Calculated properties

tetragonal Fr$_2$NiO$_2$ [No. 139] by r2SCAN+U+rVV10 => absolute local spin moment on Ni including SOC 1.33 μ_B, absolute local spin moment on O including SOC 0.27 μ_B
tetragonal VPt$_{12}$Zn$_3$ [No. 123] by r2SCAN => absolute local spin moment on V including SOC 1.21 μ_B
orthorhombic TaFeAs [No. 62] by r2SCAN => absolute local spin moment on Fe including SOC 1.48 μ_B
Mn2PdI6 [P-31m] by r2SCAN+U+rVV10 => absolute local spin moment on Mn including SOC 4.62 μ_B, absolute local spin moment on Pd including SOC 0.93 μ_B
monoclinic Yb$_2$W$_2$C$_3$ [No. 12] by r2SCAN => absolute local spin moment on Yb including SOC 0.23 μ_B, net spin moment with SOC 0.43 μB per formula unit
Y4Bi3 [I-43d] by r2SCAN+rVV10 => absolute local spin moment on Y including SOC 0.37 μ_B, net spin moment with SOC 2.96 μB per formula unit
triclinic Cu$_2$Fe$_3$Sn(PO$_4$)$_6$ [No. 1] by r2SCAN+U => absolute local spin moment on Cu including SOC 0.77 μ_B, absolute local spin moment on Fe including SOC 3.97 μ_B, net spin moment with SOC 2.00 μB per formula unit
trigonal Ba$_3$NpZr$_2$O$_9$ [No. 164] by r2SCAN+U => absolute local spin moment on Np including SOC 2.44 μ_B
rhombohedral Mg$_2$MnTeO$_6$ [No. 146] by r2SCAN+U => absolute local spin moment on Mn including SOC 4.16 μ_B
rhombohedral CsCo$_2$PuBr$_8$ [No. 148] by r2SCAN+U => absolute local spin moment on Co including SOC 2.58 μ_B, absolute local spin moment on Pu including SOC 4.59 μ_B, net spin moment with SOC 1.16 μB per formula unit
NiIrCl6 [P-31c] by r2SCAN+U+rVV10 => absolute local spin moment on Ni including SOC 1.64 μ_B
MnSnSb [Fmmm] by r2SCAN => absolute local spin moment on Mn including SOC 3.77 μ_B
orthorhombic U$_2$CoC$_2$H [No. 71] by r2SCAN => absolute local spin moment on U including SOC 1.16 μ_B, absolute local spin moment on Co including SOC 0.99 μ_B, net spin moment with SOC 2.13 μB per formula unit
RaVOF4 [Fdd2] by r2SCAN+U => absolute local spin moment on V including SOC 0.73 μ_B, net spin moment with SOC 1.00 μB per formula unit
tetragonal NiPt$_6$Au [No. 123] by r2SCAN => absolute local spin moment on Ni including SOC 1.05 μ_B
rhombohedral Tl$_2$AgFeF$_6$ [No. 148] by r2SCAN+U => absolute local spin moment on Fe including SOC 4.06 μ_B
Hf4Fe2Ga5 [P2/m] by r2SCAN => absolute local spin moment on Fe including SOC 1.39 μ_B, net spin moment with SOC 1.64 μB per formula unit
TaMn4Al [F-43m] by r2SCAN => absolute local spin moment on Mn including SOC 2.21 μ_B
orthorhombic Ni$_5$Pt$_2$Sb [No. 69] by r2SCAN => absolute local spin moment on Ni including SOC 0.51 μ_B, absolute local spin moment on Pt including SOC 0.19 μ_B, net spin moment with SOC 2.70 μB per formula unit
C8H16HgMnN12S8 [I-4] by r2SCAN+rVV10 => absolute local spin moment on Mn including SOC 3.92 μ_B, net spin moment with SOC 5.00 μB per formula unit
BaCuOsO5 [C2/c] by r2SCAN => absolute local spin moment on Os including SOC 0.16 μ_B
orthorhombic NpMoC$_2$ [No. 62] by r2SCAN => absolute local spin moment on Np including SOC 2.29 μ_B
hexagonal Co$_2$TiSn [No. 194] by r2SCAN => absolute local spin moment on Co including SOC 1.22 μ_B, absolute local spin moment on Ti including SOC 0.24 μ_B, net spin moment with SOC 2.00 μB per formula unit
hexagonal Hf$_3$Co$_2$NiGa$_3$ [No. 189] by r2SCAN => absolute local spin moment on Co including SOC 0.88 μ_B
Cs3LiHg2F9 [P-3m1] by r2SCAN => absolute local spin moment on Hg including SOC 0.16 μ_B, net spin moment with SOC 0.97 μB per formula unit
RbHgNpTe3 [Cmcm] by r2SCAN+rVV10 => absolute local spin moment on Np including SOC 3.73 μ_B, net spin moment with SOC 3.88 μB per formula unit